DFT results

When ScZr2Ni4Ge4 [Immm] is calculated with r2SCAN, the elastic constant (C44) is 88.3 GPa, the elastic constant (C55) is 86.5 GPa and the elastic constant (C66) is 102 GPa.

When K2HgReCl8 [P2/m] is calculated with r²SCAN+rVV10, the field gradient Vzz (K) is -1.30 ×10²¹ V/m², the field gradient's asymmetry (K) is 0.69, the quadrupole coupling size (K) is 1.89 MHz, the highest NQR line (K) is 1.02 MHz and the field gradient Vzz (Re) is -6.54 ×10²¹ V/m².

We ran dielectric-dependent PBE0 on amorphous BeO deposited on InAs (remark: a learned potential made the glass; this method failed its lab check) and found that its calculated insulator gap is 8.335 eV.

We ran r²SCAN+SOC on electrons as charge carriers in ScI3 [R-3] and found that its Seebeck coefficient at 300 K (doping 1e+18 per cm³) is -738 μV/K, its Seebeck coefficient at 300 K (doping 1e+19 per cm³) is -539 μV/K, its Seebeck coefficient at 300 K (doping 1e+20 per cm³) is -342 μV/K and its Seebeck coefficient at 300 K (doping 1e+21 per cm³) is -151 μV/K.

We ran r2SCAN on Au2ZrGa [Fm-3m] and found that its unscreened plasma energy of free electrons is 5.64 eV, its lowest plasmon is 12.88 eV, its plasmonic quality −ε1/ε2 at 633 nm is 0.51, its sunlight absorbed by an opaque piece is 37 %, its daylight through a 10 nm film is 26 % and its mean interband ε2 from 800 to 2500 nm is 29.

When SbOF3 [P-1] is calculated with r²SCAN+rVV10, the hole mass (at 17° from a) is 5.5 m_e and the hole mass (at 9° from b) is 19 m_e.

We ran r²SCAN+rVV10 on Sr10Bi3Sb3 [P-62m] and found that its plasma frequency is 0.43 eV, its rms Fermi velocity is 2.48 ×10⁵ m/s, its resistivity times mean free path is 740 ×10⁻¹⁶ Ω m², its lowest plasma frequency is 0.27 eV, its highest plasma frequency is 0.64 eV and its resistivity times mean free path along best axis is 392 ×10⁻¹⁶ Ω m².

We ran r²SCAN+U+rVV10 on KTiVCl6 [C2/c] and found that its field gradient Vzz (K) is -1.05 ×10²¹ V/m², its field gradient's asymmetry (K) is 0.25, its quadrupole coupling size (K) is 1.53 MHz, its highest NQR line (K) is 0.775 MHz, its field gradient Vzz (Ti) is 8.98 ×10²¹ V/m² and its field gradient's asymmetry (Ti) is 0.08.